{"compound": "V2WCr2", "space_group": "R-3m", "method": "DFT (PBEsol)", "conventional cell volume (hexagonal axes) [Å³]": 191.1, "number of atoms in the cell": 15}